According to r2SCAN+rVV10, Tl₂HgSnS₄ [I4̄2m] has an unsigned quadrupole coupling constant (QCC) of S of 17.0 MHz and a maximum sulfur nuclear quadrupole resonance (NQR) frequency of 9.66 MHz.

At the r2SCAN+D3(BJ) level, a sheet of CuBiSeTe [R-3m] (1 layer) shows a cleavage energy of 0.3 J m⁻².

According to Boltzmann equation in r2SCAN, PrGeH [Cmcm] (remark: without scattering by electrons; metallic, and in good metals electrons carry most of the heat; the lattice part leaves out scattering by electrons, so may be too high) has a lattice thermal conductivity anisotropy ratio κ_max/κ_min at 300 K (BTE, r2SCAN) of 2.18, a lattice contribution to the thermal conductivity along the least conducting axis at 300 K, calculated by solving the BTE with the r²SCAN functional of 7.64 W/m-K and an average κ_L (r2SCAN, 300 K) of 12.32 W/m-K.

At the HSE06 level, Sr₃P₂ [P3̄m1] shows a calculated band gap of 1.2 eV.

According to HSE06+SOC, Ag₂Ga₂Se₃S [C2] has an undoped Seebeck coefficient along the best-conducting direction at 900 K of -693 μV K⁻¹, a thermoelectric power of the undoped crystal along its second-best conducting axis at 900 K of -672 μV K⁻¹ and a zero-doping Seebeck coefficient at 900 K in the third most conductive principal direction of -678 μV K⁻¹.

At the AM05 level, Y₄NO₃ [Pm3̄m] shows a DOS near E_F (about ±0.2 eV) of 0.272 states/eV per atom.

According to PET-OMat-S (machine-learned potential), Mo2Ag3Co3 [Amm2] (+3% uniaxial strain along [010], other dimensions held) has an E_strained − E_unstrained of 8.402 meV atom⁻¹ and a uniaxial normal stress (compression negative) of 5.590 GPa.

According to r2SCAN+U, NiPd(BO₃)₂ [R3̄] (temperature: 300) has a four-phonon contribution to the total scattering rate of heat-carrying phonons at 300 K (BTE, r2SCAN+U) of 3.4 %, a mean free path at which the normalized cumulative κ_ph reaches 0.5 at 300 K in r²SCAN+U BTE calculations of 89.3 nm and a Δκ_lat/κ_lat on full isotopic enrichment of every element (r2SCAN+U, 300 K) of 3.3 %.

According to r2SCAN, PbGeTe2 [R3m] has a high-frequency dielectric constant ε_∞ of 29.10.

According to vdW-DF-cx, the (111) Ir₆Al₂B surface [Fm3̄m] (slab thickness = 13.6 Å) has a DOS near E_F (about ±0.2 eV) of 0.663 states/eV per atom.

According to HSE06+SOC, conduction electrons in tetragonal AgTaO₃ has a Seebeck coefficient S at T = 300 K and doping concentration 1e+18 cm⁻³ of -562 μV K⁻¹, a Seebeck coefficient S at T = 300 K and doping concentration 1e+19 cm⁻³ of -366 μV K⁻¹, a Seebeck coefficient S at T = 300 K and doping concentration 1e+20 cm⁻³ of -185 μV K⁻¹ and a Seebeck coefficient S at T = 300 K and doping concentration 1e+21 cm⁻³ of -54 μV K⁻¹.

At the r2SCAN+rVV10 level, 2H-VS₂ shows a distance to the convex hull of 14 meV atom⁻¹, a cohesive energy (E_coh) of 4.75 eV atom⁻¹ and a ρ_calc of 3.59 g/cm^3.